First-principles data

CaMn<sub>2</sub>O<sub>4</sub> in Pnma, no. 62; r²SCAN+U; volume of the conventional unit cell: 304.4 Å³; number of atoms in the cell: 28